DFT results

crystal, symmetry, functional, remark, result
cubic CsCl (100) covered by monoclinic CaGa₄O₇ (100), -, r2SCAN+rVV10, -, W_sep 0.831 J m⁻²; shortest nearest-neighbor distance across the interface 2.25 Å; interface dipole barrier 1.61 eV
BeGeAs2, I-42d, ensemble Monte Carlo (on r2SCAN's valleys corrected by HSE06), -, relative decrease in electron velocity between the peak-velocity field and twice that field at 600 K 5 %; peak electron drift velocity at 600 K 0.448 10⁷ cm/s; field required for 90% of maximum electron velocity at 600 K 42 kV/cm; electron mobility parallel to the electric field at 600 K (Monte Carlo) 170 cm²/Vs; average energy per electron at 600 K in an electric field of 100 kV/cm 0.250 eV; average electron transit velocity for the first 50 nm traveled in a 100 kV/cm field at 600 K 0.55 10⁷ cm/s
C₁₈H₁₆O₄, "P1̄, no. 2", r2SCAN+rVV10, -, calculated E_g 2.54 eV
NbMnPt₆, "P4/mmm, no. 123", r2SCAN, -, "ε″ (interband, 0.5 eV) 24; ε″ (interband, 0.75 eV) 37; ε″ (interband, 1 eV) 48; ε″ (interband, 1.25 eV) 45; ε″ (interband, 1.5 eV) 37; ε″ (interband, 2 eV) 40"
Tl₂Pd₂O₇, "Fd3̄m, no. 227", r2SCAN, -, O 2p orbital occupancy per atom 4.8; occupied O 2p band center relative to the valence band maximum -2.96 eV
Ga₅Sb₂AsSe₃, "Pmm2, no. 25", PBEsol, -, cell volume per atom 26.5 Å^3/atom
Tl₂SnO₃, "Pnma, no. 62", r2SCAN, -, stiffness matrix element C44 23.1 GPa; stiffness matrix element C55 17.8 GPa; stiffness matrix element C66 14.2 GPa
HfTeOx glass (Hf:Te = 42:58), -, r2SCAN+rVV10, a learned potential made the glass; this method failed its lab check; its conductivities tend to be low, "thermal conductivity (Allen-Feldman, 100 K) 0.293 W/mK; thermal conductivity (Allen-Feldman, 150 K) 0.385 W/mK; thermal conductivity (Allen-Feldman, 200 K) 0.453 W/mK; thermal conductivity (Allen-Feldman, 250 K) 0.503 W/mK; thermal conductivity (Allen-Feldman, 400 K) 0.586 W/mK; thermal conductivity (Allen-Feldman, 500 K) 0.613 W/mK"